According to DFT-r2SCAN, Ag3ZnGa6 (P-3m1, No. 164) has an electron occupation of the 4p subshell per gallium atom of 2.2 and a band center ε_4p − EF of occupied Ga states of -4.15 eV.
At the DFT-r2SCAN level, Ba2CuPO (P21/m, No. 11) shows an electron occupation of the 2p subshell per oxygen atom of 5.3 and a normalized first moment of the occupied O 2p projected density of states about the VBM of -3.53 eV.
At the DFT-r2SCAN level, ZrZn2Ge2 (Cmcm, No. 63) shows an electron occupation of the 4p subshell per germanium atom of 3.0 and a band center ε_4p − EF of occupied Ge states of -3.71 eV.
At the r2SCAN+U+rVV10 level, RbBaFe2Br8 (P-1, No. 2) shows an electron occupation of the 4p subshell per rubidium atom of 6.0, a band center ε_4p − EF of occupied Rb states of -10.47 eV, an electron occupation of the 5p subshell per barium atom of 6.0, a band center ε_5p − EF of occupied Ba states of -12.81 eV, an electron occupation of the 3d subshell per iron atom of 6.1 and a band center ε_3d − EF of occupied Fe states of -5.32 eV.